Calculated properties

compound & space group & system & functional & remark & result \\
\hline
2H-tungsten disulphide & - & C$_\text{S}$–O$_\text{S}$ center & DFT (r2SCAN) & C_S–O_S(0) has its parts in two layers & binding energy (positive if they attract) (C_S(0) + O_S(0) → C_S–O_S(0)) 0.00 eV \\
IGZO & P2/m, no. 10 & W$_\text{In}$–V$_\text{Ga}$ center, an ordered alloy & PBE0 & W_In–v_Ga can rearrange into a lower defect; v_Ga can rearrange into a lower defect & binding energy (positive if they attract) (W_In(+2) + v_Ga(-3) → W_In–v_Ga(-1)) 2.24 eV \\
beta-Si3N4 & P63/m & Hf on Si's site next to P on Si's site & PBE0 & some electrons of Hf_Si(-2) may be the host's own & binding energy (positive if they attract) (Hf_Si(-2) + P_Si(-1) → Hf_Si–P_Si(-3)) 1.36 eV \\
2H-molybdenum(IV) sulfide & - & C$_\text{S}$–O$_\text{S}$ center & DFT (r2SCAN) & C_S–O_S(-1) has its parts in two layers & binding energy (positive if they attract) (C_S(-1) + O_S(0) → C_S–O_S(-1)) -0.02 eV \\
rutile stannic oxide & - & In$_\text{Sn}$–N$_\text{O}$ center & PBE0 & - & binding energy (positive if they attract) (In_Sn(-1) + N_O(0) → In_Sn–N_O(-1)) -0.10 eV \\
monoclinic HfO2 & P21/c & S on O's site next to a vacancy of O & hybrid DFT (HSE06) & a level of S_O–v_O may be missing & binding energy (positive if they attract) (Fermi level at mid-gap) 1.40 eV; binding energy (positive if they attract) (Fermi level at the conduction band's bottom) 0.47 eV; binding energy (positive if they attract) (between neutral defects) 0.34 eV \\
alpha-quartz SiO2 & P3221 & B on Si's site next to Sn on Si's site & DFT (r2SCAN) & - & binding energy (positive if they attract) (B_Si(0) + Sn_Si(0) → B_Si–Sn_Si(0)) 0.40 eV \\
wurtzite ZnO & P63mc & F on O's site next to Ga on Zn's site & hybrid DFT (HSE06) & - & binding energy (positive if they attract) (F_O(+1) + Ga_Zn(+1) → F_O–Ga_Zn(+2)) -0.90 eV \\
4H-SiC & P63mc & As on Si's site next to P on C's site & hybrid DFT (HSE06) & As_Si–P_C(0) can rearrange into a lower defect & binding energy (positive if they attract) (Fermi level at the conduction band's bottom) 0.72 eV; binding energy (positive if they attract) (between neutral defects) 0.72 eV \\
theta-Al2O3 & C2/m & F on O's site next to Hf on Al's site & hybrid DFT (HSE06) & - & binding energy (positive if they attract) (F_O(+1) + Hf_Al(+1) → F_O–Hf_Al(+2)) -0.88 eV; binding energy (positive if they attract) (F_O(+1) + Hf_Al(-1) → F_O–Hf_Al(0)) 0.92 eV; binding energy (positive if they attract) (F_O(0) + Hf_Al(-1) → F_O–Hf_Al(-1)) 1.92 eV; binding energy (positive if they attract) (F_O(-1) + Hf_Al(-1) → F_O–Hf_Al(-2)) 1.67 eV \\
bixbyite indium sesquioxide & - & Sn$_\text{In}$–Zr$_\text{In}$ center & hybrid DFT (HSE06) & - & binding energy (positive if they attract) (Fermi level at the host's own trapped hole's level) -0.32 eV; binding energy (positive if they attract) (Fermi level at mid-gap) -0.32 eV; binding energy (positive if they attract) (Fermi level at the conduction band's bottom) -0.32 eV; binding energy (positive if they attract) (between neutral defects) -0.32 eV \\
gallium(III) nitride & - & As$_\text{N}$–F$_\text{N}$ center & hybrid DFT (HSE06) & - & binding energy (positive if they attract) (As_N(0) + F_N(+2) → As_N–F_N(+2)) 0.15 eV; binding energy (positive if they attract) (As_N(0) + F_N(0) → As_N–F_N(0)) 1.10 eV \\
C-type yttrium(III) oxide & - & Ge$_\text{Y}$–H$_\text{i}$ center & DFT (r2SCAN) & some electrons of Ge_Y–H_i(-4) may be the host's own; some electrons of Ge_Y(-3) may be the host's own & binding energy (positive if they attract) (Ge_Y(-3) + H_i(-1) → Ge_Y–H_i(-4)) -0.71 eV \\
fluorite calcium fluoride & - & V$_\text{Ca}$–V$_\text{Ca}$ center & PBE0 & v_Ca–v_Ca(-4) may not be converged & binding energy (positive if they attract) (v_Ca(-2) + v_Ca(-2) → v_Ca–v_Ca(-4)) -2.22 eV \\
beta-gallia & C2/m, no. 12 & S$_\text{O}$–V$_\text{Ga}$ center & hybrid DFT (HSE06) & S_O–v_Ga(+5) may not be converged; S_O–v_Ga can rearrange into a lower defect; S_O(+4) may not be converged; the host may rearrange around S_O(+4); v_Ga(+2) can rearrange into a lower defect; the host may rearrange around v_Ga(+2); v_Ga can rearrange into a lower defect & binding energy (positive if they attract) (Fermi level at the host's own trapped hole's level) 7.23 eV \\
ZrSiO4 & I41/amd & N on O's site next to Y on Zr's site & PBE0 & - & binding energy (positive if they attract) (N_O(+1) + Y_Zr(-1) → N_O–Y_Zr(0)) 0.36 eV; binding energy (positive if they attract) (N_O(0) + Y_Zr(-1) → N_O–Y_Zr(-1)) -0.18 eV; binding energy (positive if they attract) (N_O(-1) + Y_Zr(-1) → N_O–Y_Zr(-2)) -0.67 eV \\
rutile GeO2 & P42/mnm & F on O's site next to Sb on Ge's site & hybrid DFT (HSE06) & - & binding energy (positive if they attract) (Fermi level at the valence band's top) -0.77 eV; binding energy (positive if they attract) (Fermi level at mid-gap) -0.77 eV; binding energy (positive if they attract) (Fermi level at the conduction band's bottom) 0.07 eV; binding energy (positive if they attract) (between neutral defects) 0.07 eV \\
ordered Hf$_{0.5}$Zr$_{0.5}$O$_{2}$ & Pc, no. 7 & V$_\text{O}$–V$_\text{Zr}$ center, an ordered alloy & hybrid DFT (HSE06) & v_O–v_Zr(-6) may not be converged; v_Zr can rearrange into a lower defect & binding energy (positive if they attract) (Fermi level at the conduction band's bottom) -0.49 eV \\
A-type lanthanum(III) oxide & - & Y$_\text{La}$–O$_\text{i}$ center & DFT (r2SCAN) & - & binding energy (positive if they attract) (Y_La(0) + O_i(0) → Y_La–O_i(0)) 0.25 eV; binding energy (positive if they attract) (Y_La(0) + O_i(-2) → Y_La–O_i(-2)) 0.17 eV \\
zinc-blende Si$_{0.5}$Ge$_{0.5}$ & - & As$_\text{Si}$–F$_\text{i}$ center, an ordered alloy & hybrid DFT (HSE06) & F_i can rearrange into a lower defect & binding energy (positive if they attract) (As_Si(+1) + F_i(-1) → As_Si–F_i(0)) 0.35 eV \\
aluminum arsenide & - & O$_\text{As}$–O$_\text{As}$ center & DFT (r2SCAN) & - & binding energy (positive if they attract) (O_As(+1) + O_As(+1) → O_As–O_As(+2)) 0.05 eV \\
diamond-cubic Ge & Fd-3m & In on Ge's site next to S on Ge's site & hybrid DFT (HSE06) & - & binding energy (positive if they attract) (Fermi level at the valence band's top) 1.30 eV; binding energy (positive if they attract) (Fermi level at mid-gap) 1.22 eV; binding energy (positive if they attract) (between neutral defects) 1.49 eV \\
gallium(III) arsenide & - & Be$_\text{Ga}$–Cu$_\text{Ga}$ center & hybrid DFT (HSE06) & - & binding energy (positive if they attract) (Fermi level at the valence band's top) 0.04 eV; binding energy (positive if they attract) (Fermi level at mid-gap) -0.44 eV; binding energy (positive if they attract) (Fermi level at the conduction band's bottom) -0.58 eV; binding energy (positive if they attract) (between neutral defects) 0.04 eV \\
disilicon dinitride oxide & Cmc2$_{1}$, no. 36 & B$_\text{Si}$–B$_\text{Si}$ center & DFT (r2SCAN) & the host may rearrange around B_Si–B_Si(+1) & binding energy (positive if they attract) (B_Si(0) + B_Si(+1) → B_Si–B_Si(+1)) 1.42 eV \\